Calculated properties

Formula	Space group	Functional	Remark	Result
ScLiAlSn	Pmmm	SevenNet-l3i5 (machine-learned potential)	doubtful: it relaxed to a cell whose proportions differ from the given one's by over 8%	unit cell volume 78.42 Å³; number of atoms in the cell 4
trigonal elemental selenium	-	r2SCAN	-	cell volume (3 atoms) 87.14 Å³
Cu2PtRuO5	P2/m	r2SCAN	-	conventional cell volume 401.4 Å³; number of formula units Z 4
SrLa2Si6ON10	P4bm	r2SCAN	-	unit cell volume (40 atoms) 502.0 Å³
Ni3Sb	Pm-3m	PBEsol	-	conventional cell volume (Z = 1) 49.81 Å³
MgZn7S7Se	P3m1	optB88-vdW	-	conventional cell volume 339.2 Å³; number of formula units Z 1
In2GaAlSb4	Amm2	MACE-MPA-0 (machine-learned potential)	-	unit cell volume (16 atoms) 525.6 Å³
Ga8Te4Se3S	P3m1	PET-OMat-S+D3(BJ) (machine-learned potential)	-	unit cell volume (16 atoms) 428.7 Å³
LaRhIn	P-62m	PBE	-	cell volume (Z = 3) 212.4 Å³
B2 caesium iodide	-	AM05	-	volume of the conventional unit cell 98.46 Å³; number of atoms in the cell 2
GeAsSe	Pnna	PET-OMat-S+D3(BJ) (machine-learned potential)	-	cell volume (Z = 8) 606.5 Å³
Rb3Mn2F7	I4/mmm	r2SCAN+U	-	volume of the conventional unit cell 401.3 Å³; number of atoms in the cell 24
YBiO4	I41/amd	r2SCAN	-	unit cell volume 373.2 Å³; number of atoms in the cell 24; volume per atom 15.55 Å³
GdBi17Sb6Se36	Pm	r2SCAN+rVV10	-	volume of the unit cell (Z = 1) 1743 Å³
CsSn2I4Br	I4/mcm	r2SCAN+rVV10	-	unit cell volume 1235 Å³; number of formula units Z 4
C20H14N4	P-1	r2SCAN+rVV10	-	volume of the conventional unit cell 362.5 Å³; number of formula units Z 1
Sr2Cu3O5	Cmmm	r2SCAN+rVV10	-	volume of the conventional unit cell 259.6 Å³; number of atoms in the cell 20
HfTaVTe6	P3m1	PBE+D3(BJ)	-	unit cell volume (9 atoms) 231.2 Å³
CsCa23Zr3TaO32	Fmm2	r2SCAN0	-	unit cell volume (240 atoms) 3526 Å³
Ca4CdSe5	R3m	r2SCAN+rVV10	-	volume of the conventional unit cell (hexagonal axes, Z = 3) 1004 Å³; volume per atom 33.46 Å³
MgZn2SSe2	P3m1	PET-OMat-S (machine-learned potential)	-	unit-cell volume 140.9 Å³; number of atoms in the cell 6
C38H34N6O2	P-1	r2SCAN+rVV10	-	volume of the unit cell 768.0 Å³; number of formula units Z 1
Ca4Pd3Zn	Pmm2	AM05	-	unit-cell volume 185.9 Å³; number of atoms in the cell 8; volume per atom 23.23 Å³
RuPd8	I4/mmm	MS1	-	cell volume V 263.5 Å³; number of formula units Z 2